Computed values

RaPtCl6 (R-3m) was studied in r²SCAN+rVV10, where its unit cell volume (hexagonal axes, 24 atoms) equals 620.4 Å³.